Computed values

According to r2SCAN, cubic O₈Sr₆Zr [Fm3̄m, no. 225] has a κph,a (300 K, r2SCAN BTE) of 4.79 W m⁻¹ K⁻¹, a b-axis κl at T = 300 K obtained by solving the BTE with the r²SCAN functional of 4.79 W m⁻¹ K⁻¹, a lattice thermal conductivity along the c axis at 300 K (BTE, r2SCAN) of 4.79 W m⁻¹ K⁻¹, a phonon MFP at 50% of cumulative κL at 300 K from the Boltzmann transport equation with r2SCAN of 48.2 nm, an isotropic average of the lattice thermal conductivity tensor at 300 K without isotopic disorder (phonon Boltzmann equation, r2SCAN meta-GGA) of 4.80 W m⁻¹ K⁻¹ and a four-phonon scattering fraction for heat-carrying modes at 300 K from the Boltzmann transport equation with r2SCAN of 6.0 %. At the r2SCAN level, orthorhombic CaO₅Ti₂ [Pmmn, no. 59] shows a κph,a (300 K, r2SCAN BTE) of 8.70 W m⁻¹ K⁻¹, a b-axis κl at T = 300 K obtained by solving the BTE with the r²SCAN functional of 4.92 W m⁻¹ K⁻¹, a lattice thermal conductivity along the c axis at 300 K (BTE, r2SCAN) of 4.40 W m⁻¹ K⁻¹, a phonon MFP at 50% of cumulative κL at 300 K from the Boltzmann transport equation with r2SCAN of 11.5 nm, an isotropic average of the lattice thermal conductivity tensor at 300 K without isotopic disorder (phonon Boltzmann equation, r2SCAN meta-GGA) of 6.05 W m⁻¹ K⁻¹ and a four-phonon scattering fraction for heat-carrying modes at 300 K from the Boltzmann transport equation with r2SCAN of 6.9 %. At the r2SCAN+rVV10 level, Ca3(BO3)P [P63/mmc] shows a κph,a (300 K, r2SCAN BTE) of 3.62 W m⁻¹ K⁻¹, a b-axis κl at T = 300 K obtained by solving the BTE with the r²SCAN functional of 3.62 W m⁻¹ K⁻¹, a lattice thermal conductivity along the c axis at 300 K (BTE, r2SCAN) of 4.10 W m⁻¹ K⁻¹, a phonon MFP at 50% of cumulative κL at 300 K from the Boltzmann transport equation with r2SCAN of 15.8 nm, an isotropic average of the lattice thermal conductivity tensor at 300 K without isotopic disorder (phonon Boltzmann equation, r2SCAN meta-GGA) of 3.85 W m⁻¹ K⁻¹ and a four-phonon scattering fraction for heat-carrying modes at 300 K from the Boltzmann transport equation with r2SCAN of 10.4 %. At the r2SCAN level, monoclinic B₂BaS₄ [Cc, no. 9] shows a κph,a (300 K, r2SCAN BTE) of 1.38 W m⁻¹ K⁻¹, a b-axis κl at T = 300 K obtained by solving the BTE with the r²SCAN functional of 0.83 W m⁻¹ K⁻¹, a lattice thermal conductivity along the c axis at 300 K (BTE, r2SCAN) of 2.61 W m⁻¹ K⁻¹, a phonon MFP at 50% of cumulative κL at 300 K from the Boltzmann transport equation with r2SCAN of 13.5 nm, an isotropic average of the lattice thermal conductivity tensor at 300 K without isotopic disorder (phonon Boltzmann equation, r2SCAN meta-GGA) of 1.55 W m⁻¹ K⁻¹ and a four-phonon scattering fraction for heat-carrying modes at 300 K from the Boltzmann transport equation with r2SCAN of 12.7 %. According to r2SCAN, orthorhombic GaMg₂N₄P [Pmn2₁, no. 31] has a κph,a (300 K, r2SCAN BTE) of 46.79 W m⁻¹ K⁻¹, a b-axis κl at T = 300 K obtained by solving the BTE with the r²SCAN functional of 33.07 W m⁻¹ K⁻¹, a lattice thermal conductivity along the c axis at 300 K (BTE, r2SCAN) of 50.37 W m⁻¹ K⁻¹, a phonon MFP at 50% of cumulative κL at 300 K from the Boltzmann transport equation with r2SCAN of 218.5 nm, an isotropic average of the lattice thermal conductivity tensor at 300 K without isotopic disorder (phonon Boltzmann equation, r2SCAN meta-GGA) of 44.86 W m⁻¹ K⁻¹ and a four-phonon scattering fraction for heat-carrying modes at 300 K from the Boltzmann transport equation with r2SCAN of 1.9 %. According to r2SCAN, tetragonal O₈Pt₂SnZn₂ [P4₃2₁2, no. 96] has a κph,a (300 K, r2SCAN BTE) of 12.35 W m⁻¹ K⁻¹, a b-axis κl at T = 300 K obtained by solving the BTE with the r²SCAN functional of 12.35 W m⁻¹ K⁻¹, a lattice thermal conductivity along the c axis at 300 K (BTE, r2SCAN) of 11.66 W m⁻¹ K⁻¹, a phonon MFP at 50% of cumulative κL at 300 K from the Boltzmann transport equation with r2SCAN of 192.1 nm, an isotropic average of the lattice thermal conductivity tensor at 300 K without isotopic disorder (phonon Boltzmann equation, r2SCAN meta-GGA) of 12.26 W m⁻¹ K⁻¹ and a four-phonon scattering fraction for heat-carrying modes at 300 K from the Boltzmann transport equation with r2SCAN of 4.8 %. At the r2SCAN level, tetragonal AlCu₃Se₄ [I4̄2m, no. 121] (remark: without scattering by electrons; metallic, and in good metals electrons carry most of the heat; the lattice part leaves out scattering by electrons, so may be too high) shows a κph,a (300 K, r2SCAN BTE) of 10.66 W m⁻¹ K⁻¹, a b-axis κl at T = 300 K obtained by solving the BTE with the r²SCAN functional of 10.66 W m⁻¹ K⁻¹, a lattice thermal conductivity along the c axis at 300 K (BTE, r2SCAN) of 10.79 W m⁻¹ K⁻¹, an isotropic average of the lattice thermal conductivity tensor at 300 K without isotopic disorder (phonon Boltzmann equation, r2SCAN meta-GGA) of 10.91 W m⁻¹ K⁻¹ and a lattice thermal conductivity along the most conductive direction at 300 K (BTE, r2SCAN) of 10.79 W m⁻¹ K⁻¹.